formula; symmetry; system; method; longest Pd bond length in the first coordination shell [Å]; mean strain normal to the load axis [%]
ZrNbWPd; Immm; +2% uniaxial strain along [010]; DFT-r2SCAN; 3.385; -0.642
SrCaPd2O6; Amm2; -1.6% uniaxial strain along [010]; DFT-r2SCAN; 2.043; 0.386